First-principles data

PET-OMat-S+D3(BJ) (machine-learned potential) run on TiW2O8 [P-3m1] finished: unit cell volume = 175.7 Å³, number of atoms in the cell = 11
r2SCAN+rVV10 run on O1-nickel dioxide finished: unit cell volume = 28.84 Å³, number of formula units Z = 1
r2SCAN+rVV10 run on wurtzite-stannite Cu2MgSiS4 finished: unit cell volume = 295.0 Å³, number of atoms in the cell = 16
r²SCAN run on SrW2Ni [I4/mmm] finished: unit cell volume = 311.7 Å³, number of formula units Z = 4
r²SCAN run on Ga4AsSb3 [Amm2] finished: unit cell volume (16 atoms) = 437.3 Å³
GGA-PBE run on B1 tantalum carbide finished: unit cell volume (Z = 4) = 88.74 Å³
GGA-PBE run on In4Ga2As3Sb3 [P3m1] finished: unit cell volume = 379.3 Å³, number of formula units Z = 1, volume per atom = 31.61 Å³
LDA run on SrPd5 [P6/mmm] finished: unit cell volume (6 atoms) = 105.0 Å³
HSE run on SnCd3STe3 [P3m1] finished: unit cell volume (Z = 1) = 272.3 Å³, volume per atom = 34.04 Å³
GGA-PBEsol run on zircon-type lutetium orthovanadate [I41/amd] finished: unit cell volume = 304.3 Å³, number of atoms in the cell = 24
r2SCAN+U run on CoMn2F6 [C2/c] finished: unit cell volume (36 atoms) = 426.6 Å³
SOGGA run on ordered InP0.6As0.4 [I-4m2] finished: unit cell volume = 524.2 Å³, number of atoms in the cell = 20
GGA-PBEsol run on La2PtSi6 [Amm2] finished: unit cell volume (18 atoms) = 359.6 Å³, volume per atom = 19.98 Å³
GGA-PBEsol run on NaBe4As3 [P4/mmm] finished: unit cell volume (Z = 1) = 128.8 Å³
GGA-PBEsol run on Nd2InAl [P4/mmm] finished: unit cell volume = 103.9 Å³, number of formula units Z = 1
HSE run on Nb2BAs [P63/mmc] finished: unit cell volume = 117.1 Å³, number of atoms in the cell = 8
GFN1-xTB (tight binding) run on wurtzite indium arsenide finished: unit cell volume (4 atoms) = 112.4 Å³, volume per atom = 28.10 Å³
revTPSS run on Sr4PBiS [I4mm] finished: unit cell volume (Z = 2) = 496.7 Å³
GGA-PBEsol run on IrPt3Al6 [P3m1] finished: unit cell volume (Z = 1) = 157.7 Å³
r2SCAN+rVV10 run on zinc-blende manganese(II) oxide finished: unit cell volume (Z = 4) = 107.5 Å³
r2SCAN+rVV10 run on TlTmCdCl6 [P-31c] finished: unit cell volume (18 atoms) = 537.3 Å³
GGA-PBE run on ZnTaO3 [Pm-3m] finished: unit cell volume = 63.64 Å³, number of formula units Z = 1
HSE run on CsLu7S11 [Cmce] finished: unit cell volume (Z = 8) = 3896 Å³, volume per atom = 25.63 Å³
r²SCAN run on Be8SeO7 [P3m1] finished: unit cell volume (16 atoms) = 128.3 Å³